First-principles data

The (221) surface of OsAl in Pm-3m was studied in r2SCAN, where its work function equals 4.94 eV.